## RaCdSnTe4 (I-4)
r2SCAN+rVV10 results
conventional cell volume (14 atoms): 554.5 Å³

## Mo3WN2 (Pmm2)
SevenNet-0 (machine-learned potential) results
unit cell volume: 73.53 Å³
number of formula units Z: 1
volume per atom: 12.25 Å³

## GeSn2S4Se2 (C2/m)
rev-vdW-DF2 results
cell volume V (Z = 2): 416.8 Å³

## ordered Cd0.5Zn0.5S (P-4m2)
PBE+D4 results
unit cell volume (4 atoms): 89.47 Å³